{"formula": "Co2U", "sg": "Fd-3m, no. 227", "xc": "r2SCAN", "density of states at the Fermi energy [per eV per atom]": 0.85}
{"formula": "Se4SrY3", "sg": "Cmmm, no. 65", "xc": "r2SCAN+rVV10", "density of states at the Fermi energy [per eV per atom]": 0.43}
{"formula": "ordered RhIn0.2Ga0.8", "sg": "P4/mmm, no. 123", "xc": "r2SCAN", "density of states at the Fermi energy [per eV per atom]": 0.26}
{"formula": "Cr2InSe4", "sg": "Fd-3m, no. 227", "xc": "r2SCAN", "density of states at the Fermi energy [per eV per atom]": 0.31}
{"formula": "NiPd5", "sg": "P-62m, no. 189", "xc": "r2SCAN", "density of states at the Fermi energy [per eV per atom]": 0.98}
{"formula": "Cu2Y", "sg": "P6/mmm, no. 191", "xc": "r2SCAN", "density of states at the Fermi energy [per eV per atom]": 0.51}
{"formula": "GaN2Ti4Zn", "sg": "P-6m2, no. 187", "xc": "r2SCAN", "density of states at the Fermi energy [per eV per atom]": 0.42}
{"formula": "BaAg2In2", "sg": "I4/mmm", "xc": "r2SCAN", "density of states at the Fermi energy [per eV per atom]": 0.56}
{"formula": "CrSe4Te", "sg": "C2/m, no. 12", "xc": "r2SCAN+rVV10", "density of states at the Fermi energy [per eV per atom]": 0.15}
{"formula": "AlNbRu2", "sg": "P4/mmm, no. 123", "xc": "r2SCAN", "density of states at the Fermi energy [per eV per atom]": 0.13}
{"formula": "B5Nd2", "sg": "C2/c, no. 15", "xc": "r2SCAN", "density of states at the Fermi energy [per eV per atom]": 0.25}
{"formula": "Ti3CN2", "sg": "Immm", "xc": "r2SCAN", "density of states at the Fermi energy [per eV per atom]": 0.36}
{"formula": "AgAu6Sn", "sg": "P-6m2, no. 187", "xc": "r2SCAN", "density of states at the Fermi energy [per eV per atom]": 0.26}
{"formula": "AlY2", "sg": "I4/mmm, no. 139", "xc": "r2SCAN", "density of states at the Fermi energy [per eV per atom]": 0.72}
{"formula": "Co5Cr", "sg": "Amm2, no. 38", "xc": "r2SCAN", "density of states at the Fermi energy [per eV per atom]": 0.86}
{"formula": "MgCu5Ge2", "sg": "P4/mmm", "xc": "r2SCAN", "density of states at the Fermi energy [per eV per atom]": 0.21}
{"formula": "Ni5Pd2Rh2", "sg": "P-1, no. 2", "xc": "r2SCAN", "density of states at the Fermi energy [per eV per atom]": 1.02}
{"formula": "AuH3Pd6", "sg": "P1, no. 1", "xc": "r2SCAN", "density of states at the Fermi energy [per eV per atom]": 0.28}
{"formula": "Fe8Sc3Zn", "sg": "R3m, no. 160", "xc": "r2SCAN", "density of states at the Fermi energy [per eV per atom]": 0.51}
{"formula": "ZrMoC2", "sg": "R-3m", "xc": "r2SCAN", "density of states at the Fermi energy [per eV per atom]": 0.31}
{"formula": "AgHf", "sg": "P4/nmm, no. 129", "xc": "r2SCAN", "density of states at the Fermi energy [per eV per atom]": 0.53}
{"formula": "AlGeMn4", "sg": "Pmc2_1, no. 26", "xc": "r2SCAN", "density of states at the Fermi energy [per eV per atom]": 0.68}
{"formula": "Ga4LaMg", "sg": "P6/mmm, no. 191", "xc": "r2SCAN", "density of states at the Fermi energy [per eV per atom]": 0.29}
{"formula": "Ga6Mn2Zr3", "sg": "Pmmn, no. 59", "xc": "r2SCAN", "density of states at the Fermi energy [per eV per atom]": 0.57}
{"formula": "CoIrS4", "sg": "P2_1/c, no. 14", "xc": "r2SCAN", "density of states at the Fermi energy [per eV per atom]": 0.10}
{"formula": "CuLa2Pd", "sg": "P2_1/m, no. 11", "xc": "r2SCAN", "density of states at the Fermi energy [per eV per atom]": 0.94}
{"formula": "Al4Rh2Sc5", "sg": "Pbam, no. 55", "xc": "r2SCAN", "density of states at the Fermi energy [per eV per atom]": 0.48}
{"formula": "AlCa2LaO", "sg": "P4/mmm, no. 123", "xc": "r2SCAN", "density of states at the Fermi energy [per eV per atom]": 0.15}
{"formula": "HfInSc6", "sg": "P4/mmm, no. 123", "xc": "r2SCAN", "density of states at the Fermi energy [per eV per atom]": 0.91}
{"formula": "CuAu-type BiNa", "xc": "r2SCAN+rVV10", "density of states at the Fermi energy [per eV per atom]": 0.32}
{"formula": "LaNi2SbSn", "sg": "P4/nmm, no. 129", "xc": "r2SCAN", "density of states at the Fermi energy [per eV per atom]": 0.46}
{"formula": "ordered NiIn0.5Al0.5", "sg": "P4/mmm, no. 123", "xc": "r2SCAN", "density of states at the Fermi energy [per eV per atom]": 0.43}